Computed values

## CsGdTe2 in R-3m, rhombohedral
r²SCAN+rVV10 results
me* in the ab plane: 0.50 m0
effective mass of electrons along the crystallographic c axis: 0.70 m0

## LiVN2 in Pna21, orthorhombic
DFT-r2SCAN results
effective mass of electrons along the crystallographic c axis: 0.74 m0
me* along a: 2.3 m0
electron effective mass along b: 2.8 m0

## FrNiO2 in C2/m, monoclinic
r²SCAN+U results
electron effective mass at 2° from c*: 4.7 m0

## Rb5UTe5 in C2/m, monoclinic
r²SCAN+rVV10 results
electron effective mass along b: 0.82 m0

## Bi2InNbO7 in Imma, orthorhombic
DFT-r2SCAN results
effective mass of electrons along the crystallographic c axis: 0.43 m0
electron effective mass along b: 0.90 m0
me* along a: 0.95 m0

## Cu2HfTeSeS in C2/m, monoclinic
DFT-r2SCAN results
electron effective mass along b: 0.39 m0
electron mass in a direction 3° away from the perpendicular to the b–c plane: 1.4 m0
conduction-band effective mass at 3° from the c axis: 2.6 m0

## C26H18N8O6 in P-1, triclinic
r²SCAN+rVV10 results
electron effective mass along a direction 17° from [11−1]: 3.7 m0
electron effective mass along a direction 10° from [111]: 14 m0
electron effective mass along a direction 9° from [1−10]: 20 m0

## Cs3Tl3CrBr8 in C2/m, monoclinic
r²SCAN+U+rVV10 results
effective mass of electrons along the crystallographic c axis: 1.7 m0
electron effective mass m* parallel to the reciprocal axis a*: 17 m0
electron effective mass along b: 25 m0

## CHLiO2 in C2/c
r²SCAN+rVV10 results
electron effective mass along b: 4.3 m0
electron effective mass along a direction 15° from [10−1]: 4.7 m0
electron effective mass along a direction 9° from [101]: 7.4 m0

## BiCuMgS3 in P21/m, monoclinic
DFT-r2SCAN results
conduction-band effective mass at 5° from the c axis: 0.37 m0
electron effective mass along b: 0.41 m0
electron mass in a direction 5° away from the perpendicular to the b–c plane: 0.88 m0

## Li2SeO3 in P-1, triclinic
r²SCAN+rVV10 results
electron effective mass along a direction 24° from [1−11]: 0.69 m0
electron effective mass along a direction 12° from [110]: 1.7 m0
electron effective mass along a direction 7° from [1−1−1]: 3.0 m0

## C14H10Cu2N6O in Pc
r²SCAN+rVV10 results
conduction-band effective mass at 2° from the c axis: 3.0 m0
electron mass in a direction 2° away from the perpendicular to the b–c plane: 20 m0
electron effective mass along b: 21 m0

## Mn3Ga2O8 in C2/m, monoclinic
r²SCAN+U results
electron effective mass along a direction 3° from [10−1]: 2.9 m0
electron effective mass along b: 3.6 m0
electron effective mass along a direction 29° from [101]: 8.7 m0

## K2AgCl2F2 in Cmce, orthorhombic
DFT-r2SCAN results
electron effective mass along b: 1.2 m0
effective mass of electrons along the crystallographic c axis: 1.2 m0

## CaBiO2(NO3) in Imm2, orthorhombic
r²SCAN+rVV10 results
electron effective mass along b: 0.85 m0
effective mass of electrons along the crystallographic c axis: 0.99 m0
me* along a: 1.9 m0

## K2CN4O5 in P21/c, monoclinic
DFT-r2SCAN results
electron effective mass along a direction 22° from [101]: 3.6 m0
electron effective mass along b: 5.6 m0
electron effective mass along a direction 18° from [10−1]: 17 m0

## AgMn(PO4)2 in C2/m, monoclinic
r²SCAN+U results
electron effective mass at 5° from c*: 1.2 m0
electron effective mass along b: 1.6 m0
electron effective mass at 5° from the a axis: 2.2 m0

## ordered AgAlTe0.5Se1.5 in C2, monoclinic
r²SCAN+rVV10 results
electron mass in a direction 12° away from the perpendicular to the b–c plane: 0.16 m0
electron effective mass along b: 0.17 m0
conduction-band effective mass at 12° from the c axis: 0.17 m0

## SrMgCu2H6 in C2/c
DFT-r2SCAN results
electron effective mass at 7° from c*: 0.19 m0
electron effective mass along b: 0.42 m0
electron effective mass at 7° from the a axis: 0.98 m0

## TiO(SO4) in C2/c, monoclinic
DFT-r2SCAN results
electron mass in a direction 2° away from the perpendicular to the b–c plane: 1.4 m0
conduction-band effective mass at 2° from the c axis: 22 m0

## LaTi3O7 in P21/m
r²SCAN+U results
electron effective mass along b: 1.8 m0
electron effective mass at 6° from c*: 12 m0
electron effective mass at 6° from the a axis: 25 m0

## KPbPuCl6 in P42nm
r²SCAN+rVV10 results
me* in the ab plane: 10 m0

## Eu2HoTaO6 in P21/c
DFT-r2SCAN results
electron effective mass along b: 0.87 m0
electron effective mass along a direction 10° from [10−1]: 1.2 m0
electron effective mass along a direction 26° from [101]: 1.4 m0

## CdZn3O4 in P3m1
DFT-r2SCAN results
me* in the ab plane: 0.17 m0
effective mass of electrons along the crystallographic c axis: 0.16 m0

## WMo2Cl12 in P-31m, trigonal
r²SCAN+U+rVV10 results
me* in the ab plane: 1.5 m0

## GaOF in Fddd, orthorhombic
DFT-r2SCAN results
me* along a: 0.30 m0
electron effective mass along b: 0.30 m0
effective mass of electrons along the crystallographic c axis: 0.31 m0

## Fe3Pa(BO3)4 in P1, triclinic
r²SCAN+U results
me* at 20° from b: 39 m0

## C5H12ClNO in P21/c, monoclinic
r²SCAN+rVV10 results
electron effective mass along b: 1.1 m0
electron effective mass along a direction 17° from [101]: 1.6 m0
electron effective mass along a direction 16° from [10−1]: 5.6 m0

## KCON5 in P21/c, monoclinic
DFT-r2SCAN results
electron effective mass m* parallel to the reciprocal axis a*: 3.3 m0
effective mass of electrons along the crystallographic c axis: 28 m0
electron effective mass along b: 31 m0

## C10H10N12O2Zn in P21/c, monoclinic
r²SCAN+rVV10 results
electron effective mass at 8° from c*: 2.3 m0
electron effective mass at 8° from the a axis: 6.5 m0
electron effective mass along b: 10 m0

## Ca(PF6)F in P-1, triclinic
DFT-r2SCAN results
me* at 38° from b: 0.59 m0
electron effective mass at 38° from c*: 0.70 m0
electron mass in a direction 5° away from the perpendicular to the b–c plane: 0.76 m0

## ordered Cd0.5Zn0.5Te0.5Se0.5 in R3m, rhombohedral
r²SCAN+rVV10 results
me* in the ab plane: 0.097 m0
effective mass of electrons along the crystallographic c axis: 0.14 m0